DFT results

AgYS2 (P2/m, no. 10); LDA; unit cell volume 172.4 Å³; number of atoms in the cell 8
CaV2O6 (Cmme); r²SCAN+U; unit cell volume 1112 Å³; number of atoms in the cell 72; volume per atom 15.45 Å³
corundum-type In2O3 (R-3c); PBEsol; unit cell volume (hexagonal axes) 382.5 Å³; number of formula units Z 6
cubic Laves phase Ni2Hf; PBEsol; unit cell volume 319.1 Å³; number of atoms in the cell 24